Within DFT-PBEsol, tetragonal SnTlFe₆ (space group P4/mmm, #123) is found to have a conventional cell volume (Z = 1) of 106.1 Å³.
Within AM05, cubic SrBaSi (space group F-43m, #216) is found to have a conventional cell volume (12 atoms) of 466.7 Å³.
Within MACE-MPA-0 (machine-learned potential), trigonal Y₂PTe₂Se (space group P-3m1, #164) is found to have a conventional cell volume (Z = 1) of 154.5 Å³.
Within PET-MAD-S 1.6 (machine-learned potential), tetragonal Cu₂LaGe₂ (space group I4/mmm, #139) is found to have a conventional cell volume (Z = 2) of 179.2 Å³ and a volume per atom of 17.92 Å³.
Within MACE-MPA-0 (machine-learned potential), Ni4Au3In2 (space group C2/m) is found to have a conventional cell volume of 274.4 Å³ and a number of atoms in the cell of 18.
Within SevenNet-l3i5 (machine-learned potential), orthorhombic MoTiGe₄ (space group F222, #22) is found to have a conventional cell volume (24 atoms) of 379.6 Å³.
tetragonal Pd₅NbAs (space group P4/mmm, #123) was studied in DFT-r2SCAN, where its conventional cell volume equals 111.9 Å³ and its number of formula units Z equals 1.
cubic perovskite HgRbF₃ (space group Pm-3m, #221) was studied in DFT-r2SCAN, where its conventional cell volume (5 atoms) equals 93.55 Å³.
Li2CaPbO4 (space group I-42m) was studied in RPBE, where its conventional cell volume equals 221.7 Å³ and its number of atoms in the cell equals 16.
hexagonal ordered LaTe₀.₅S₀.₅ (space group P6₃/mmc, #194) was studied in DFT-HSE06, where its conventional cell volume equals 234.8 Å³, its number of atoms in the cell equals 8 and its volume per atom equals 29.35 Å³.
Within DFT-r2SCAN, monoclinic Ga₂Cu₄Au₅ (space group C2/m, #12) is found to have a conventional cell volume (Z = 2) of 330.3 Å³.
Within r2SCAN+U, triclinic V₄SrO₁₀ (space group P-1, #2) is found to have a conventional cell volume (30 atoms) of 385.5 Å³.